{"formula": "In5As2P3", "sg": "R3m, No. 160", "xc": "r2SCAN+D3(BJ)-ATM", "direction-averaged hole mass mh (harmonic mean) [m_0]": 0.116}
{"formula": "CsRbNpO4", "sg": "I4mm", "xc": "r2SCAN+U", "largest magnetic moment from the spin density integrated over an atomic sphere [μ_B]": 0.95}
{"formula": "Al4Sc2Sr6O15", "sg": "C2, No. 5", "xc": "r2SCAN with HSE06 band edges", "p-type pinning level above the valence band edge [eV]": 1.17, "n-type Fermi-level limit below the conduction band edge [eV]": 0.71}
{"formula": "amorphous Si67B33 oxide", "xc": "DFT (r2SCAN)", "remark": "a learned potential made the glass", "εs": 3.592}
{"formula": "TaNiLaSrO6", "sg": "Cm, No. 8", "xc": "r2SCAN+U", "formation energy from the elements [eV per atom]": -3.09}
{"formula": "MnNb2Hf", "sg": "Immm, No. 71", "xc": "DFT (r2SCAN)", "average volume per atom [Å^3/atom]": 16.9}
{"formula": "Ba5Sb2OS", "sg": "P4/mmm, No. 123", "xc": "r2SCAN+rVV10 shifted to the HSE06 gap", "long-wavelength refractive index": 2.67, "electronic contribution to the dielectric constant": 7.15, "refractive index n (λ = 589 nm)": 3.21, "Δn(λ → ∞)": 0.000, "double refraction for 589 nm light": 0.172, "lowest photon energy with direct absorption coefficient α_dir ≥ 1 μm⁻¹ [eV]": 1.18}
{"formula": "Mo4SSe2Te5", "sg": "Cm", "case": "Br substituting for Se (site 2 of 2), 1 in 4", "xc": "DFT (r2SCAN)", "computed largest spacing between adjacent energy levels near the Fermi level [eV]": 0.613, "computed gap between the highest occupied and lowest unoccupied levels [eV]": 0.000}